Computed values

With rev-vdW-DF2, we obtain for GeO2 [P6_422] a volume of the conventional unit cell (9 atoms) of 150.0 Å³.
With r2SCAN meta-GGA, we obtain for K6OBr4 [R-3c] a conventional cell volume (hexagonal axes) of 2142 Å³ and a number of formula units Z of 6.
Calculations on In4NP2As [C2] with GGA-PBEsol yield a volume of the unit cell of 736.7 Å³ and a number of formula units Z of 4.
Calculations on Ga3AsTe3 [R3m] with DFT-LDA yield a cell volume (hexagonal axes, Z = 3) of 546.9 Å³.
Calculations on Ta3NaO8 [Pmmn] with GGA-PBEsol yield a volume of the conventional unit cell (Z = 2) of 342.8 Å³.
Calculations on wurtzite GaP with GGA-PBE yield a cell volume V (Z = 2) of 85.18 Å³ and a volume per atom of 21.29 Å³.
With GGA-PBEsol, we obtain for Ba2TiO4 [P21/c] a unit-cell volume of 484.7 Å³, a number of atoms in the cell of 28 and a volume per atom of 17.31 Å³.
Calculations on PtTaSi [P2_1/m] with r2SCAN meta-GGA yield a unit cell volume (Z = 2) of 92.55 Å³.